Computed values

With MACE-MPA-0 (machine-learned potential), we obtain for cubic Ni-Au-In compound Ni2AuIn (F-43m, #216) a unit cell volume of 241.7 Å³ and a number of formula units Z of 4.
With PBEsol, at 300 K with vibrations, on the crystal relaxed again in that, we obtain for monoclinic NiSO4·H2O (C2/c, #15) a unit cell volume of 342.0 Å³ and a number of atoms in the cell of 36.
Calculations on GeSiO4 (Pmn21) with rigid-ion Morse (force field) yield a unit cell volume of 106.4 Å³, a number of atoms in the cell of 12 and a volume per atom of 8.868 Å³.
With r²SCAN+rVV10, we obtain for triclinic GaCs7P8O24 (P1, #1) a unit cell volume (Z = 1) of 710.4 Å³.